Computed values

Q: What does r²SCAN give for DyNiSn (P-62m)?
A: The imaginary part of the interband dielectric function at 3 eV is 19 and the imaginary part of the interband dielectric function at 5 eV is 8.9.

Task: estimate the r²SCAN result for La3ZnAl3Ge2 (P-62m).
Answer: imaginary part of the interband dielectric function at 0.5 eV 28, imaginary part of the interband dielectric function at 0.75 eV 21, imaginary part of the interband dielectric function at 1 eV 34, imaginary part of the interband dielectric function at 1.25 eV 47, imaginary part of the interband dielectric function at 1.5 eV 36 and imaginary part of the interband dielectric function at 2 eV 28

Q: What does r²SCAN give for Ti4MnIr3 (I4/mmm)?
A: The imaginary part of the interband dielectric function at 0.5 eV is 78, the imaginary part of the interband dielectric function at 0.75 eV is 35, the imaginary part of the interband dielectric function at 1 eV is 24, the imaginary part of the interband dielectric function at 1.25 eV is 21, the imaginary part of the interband dielectric function at 1.5 eV is 22 and the imaginary part of the interband dielectric function at 2 eV is 31.

Q: What does r²SCAN give for BaMg3In9 (C2/m)?
A: The imaginary part of the interband dielectric function at 3 eV is 8.2 and the imaginary part of the interband dielectric function at 5 eV is 1.8.

Task: estimate the r²SCAN result for Ca2ScPd9 (P4/mmm).
Answer: imaginary part of the interband dielectric function at 3 eV 13 and imaginary part of the interband dielectric function at 5 eV 6.9

Q: What does r²SCAN give for NiGeAs4 (P2_1/c)?
A: The imaginary part of the interband dielectric function at 0.5 eV is 34, the imaginary part of the interband dielectric function at 0.75 eV is 46, the imaginary part of the interband dielectric function at 1 eV is 40, the imaginary part of the interband dielectric function at 1.25 eV is 36, the imaginary part of the interband dielectric function at 1.5 eV is 35 and the imaginary part of the interband dielectric function at 2 eV is 31.

Task: estimate the r²SCAN result for YMg4Au2 (P42/mnm).
Answer: imaginary part of the interband dielectric function at 0.5 eV 90, imaginary part of the interband dielectric function at 0.75 eV 70, imaginary part of the interband dielectric function at 1 eV 40, imaginary part of the interband dielectric function at 1.25 eV 31, imaginary part of the interband dielectric function at 1.5 eV 29 and imaginary part of the interband dielectric function at 2 eV 13

Q: What does r²SCAN give for SrCo2P2N (I4/mmm)?
A: The imaginary part of the interband dielectric function at 3 eV is 8.2 and the imaginary part of the interband dielectric function at 5 eV is 5.2.